Simulation summary

| Crystal | Space group | Method | Result |
|---|---|---|---|
| CsCl-type HfRh | - | PBE+D3 | cell volume V 34.08 Å³; number of formula units Z 1 |
| tetragonal O$_{4}$Rb$_{3}$V | #121 | r2SCAN | cell volume V 336.2 Å³; number of formula units Z 2 |
| trigonal GaIn$_{2}$P$_{3}$ | #156 | PBEsol | cell volume V (Z = 2) 283.3 Å³; volume per atom 23.61 Å³ |
| 4H-S$_{2}$Sn | #186 | rev-vdW-DF2 | cell volume V (6 atoms) 140.2 Å³; volume per atom 23.36 Å³ |
| orthorhombic RhTe$_{2}$ | #58 | PET-OMat-S (machine-learned potential) | cell volume V 146.6 Å³; number of formula units Z 2; volume per atom 24.44 Å³ |
| rhombohedral ordered SnSi$_{1.5}$Ge$_{0.5}$C$_{2}$ | #160 | PBEsol | cell volume V (hexagonal axes) 431.5 Å³; number of atoms in the cell 30 |
| triclinic CuHg2GaTe2SeS | #1 | LDA | cell volume V 209.0 Å³; number of formula units Z 1 |
| CsCl-type InLa | Pm-3m | r²SCAN+D3(BJ) | cell volume V 60.85 Å³; number of formula units Z 1; volume per atom 30.42 Å³ |
| tetragonal K$_{2}$NaNbO$_{8}$ | #121 | PBEsol | cell volume V (24 atoms) 334.3 Å³ |
| Pb2SSe | R-3m | PBE | cell volume V (hexagonal axes) 342.4 Å³; number of atoms in the cell 12 |
| PbCd2I6 | R3m | MACE-MPA-0+D3(BJ) (machine-learned potential) | cell volume V (hexagonal axes) 1001 Å³; number of formula units Z 3; volume per atom 37.09 Å³ |
| SrZnSnSe4 | Ama2 | r²SCAN+rVV10 | cell volume V 785.1 Å³; number of atoms in the cell 28 |